1. Nb2Ti2GeSi (space group P4mm): optB86b-vdW volume of the unit cell 96.27 Å³, number of formula units Z 1
2. Si7C (space group #146): GGA-PBE volume of the unit cell (hexagonal axes) 384.2 Å³, number of formula units Z 3
3. Ti2Ag intermetallic (space group #139): EAM (force field) volume of the unit cell 107.4 Å³, number of atoms in the cell 6, volume per atom 17.90 Å³
4. C14H32Cl8Fe2N4O6 (space group P-1): r2SCAN+rVV10 volume of the unit cell (Z = 1) 673.9 Å³
5. BaSrCu2O3 (space group P-1): MACE-MPA-0+D3(BJ) (machine-learned potential) volume of the unit cell 275.8 Å³, number of atoms in the cell 14
6. Y2CBr2 (space group R-3m): rVV10 volume of the unit cell (hexagonal axes, Z = 3) 359.4 Å³, volume per atom 23.96 Å³
7. PbSi7C2 (space group Cm): GFN1-xTB (tight binding) volume of the unit cell (Z = 2) 369.8 Å³
8. SnGe10Si (space group #6): DFT-LDA volume of the unit cell (12 atoms) 275.2 Å³